Computed values

At the r2SCAN level, BaUO2(PO4)F [P21/c, #14] shows a bulk modulus of 59 GPa.

According to r2SCAN, InTaSe2 [P-6m2, #187] has an absorption of a small sphere in water (400 to 700 nm) of 11 μm²/μm³ and an absorption of a small sphere in water (700 to 1350 nm) of 6.9 μm²/μm³.

At the r2SCAN level, rubidium chlorochromate [P21/c, #14] shows a hole mass (along c) of 4.1 m_e and a hole mass (along b) of 34 m_e.

At the r2SCAN level, Sr2CuO2Cl [R-3m, #166] (T = 300 K) shows a median free path (heat carriers) of 18 nm, a median speed (heat carriers) of 2.1 km/s and a median lifetime (heat carriers) of 8.0 ps.